{"compound": "Pt5ZnTe", "space_group": "P4/mmm", "method": "r²SCAN", "electrons per atom (filled shells, Pt 5d)": 9.1, "band centre from the Fermi level (filled shells, Pt 5d) [eV]": -3.48, "electrons per atom (filled shells, Zn 3d)": 10, "band centre from the Fermi level (filled shells, Zn 3d) [eV]": -7.33, "electrons per atom (filled shells, Te 5s)": 1.7, "band centre from the Fermi level (filled shells, Te 5s) [eV]": -13.42}
{"compound": "NiTc2O8", "space_group": "P-3m1", "method": "r2SCAN+U+rVV10", "magnetisation [T]": 0.14}
{"compound": "Rb2Pd3Se4", "space_group": "Fddd, orthorhombic", "system": "N_Se center, in the growth that favours it most", "method": "r2SCAN+rVV10 with HSE06 band edges", "formation energy with Fermi level at valence band top (charge +1) [eV]": 3.13, "formation energy with Fermi level at valence band top (charge 0) [eV]": 3.19, "formation energy with Fermi level at valence band top (charge -1) [eV]": 4.18}
{"compound": "β-gallium nitride", "system": "+2.4% biaxial strain in the (110) plane, other dimensions held", "method": "r²SCAN", "mean distance to the nearest neighbour [Å]": 1.971, "shortest distance from N to its first shell of neighbours [Å]": 1.971, "longest distance from N to its first shell of neighbours [Å]": 1.987}
{"compound": "UHSBr", "space_group": "R3m", "method": "r2SCAN+rVV10", "hole mass (in the ab plane) [m_e]": 6.5}
{"compound": "4H-SiC (0001)–Zr2Rh interface", "method": "r2SCAN with HSE06 band edges", "remark": "this method failed its lab check", "electron barrier [eV]": 1.17, "hole barrier [eV]": 1.96}
{"compound": "LiHg2GaCl4", "space_group": "Fddd, orthorhombic", "method": "r2SCAN+rVV10", "energy above hull [meV/atom]": 125, "cohesive energy [eV/atom]": 2.55, "density [g/cm³]": 4.49, "formation energy with spin-orbit coupling [eV/atom]": -1.100}
{"compound": "Cs2NaMnF6", "space_group": "I4/mmm, tetragonal", "method": "HSE", "computed band gap [eV]": 3.56}
{"compound": "GaAl4N5", "space_group": "I4/m", "system": "+0.5% uniaxial strain along [001]", "method": "GGA-PBEsol", "remark": "without LO-TO splitting", "top optical phonon [cm-1]": 688}
{"compound": "CrAlB4", "space_group": "Immm", "method": "r²SCAN", "largest spin moment within a sphere [μB]": 2.12}
{"compound": "barium trisulfide", "space_group": "P21212, orthorhombic", "method": "r2SCAN+rVV10", "electrons per atom (filled shells, Ba 5p)": 6.0, "band centre from the valence band top (filled shells, Ba 5p) [eV]": -12.78, "electrons per atom (filled shells, S 3p)": 4.6, "band centre from the valence band top (filled shells, S 3p) [eV]": -3.24}
{"compound": "NbMo14Al", "space_group": "Cmmm, orthorhombic", "method": "r²SCAN", "states at the Fermi level per eV per atom of its element (Nb 4d)": 0.34, "states at the Fermi level per eV per atom of its element (Mo 4d)": 0.59, "states at the Fermi level per eV per atom of its element (Al 3p)": 0.19}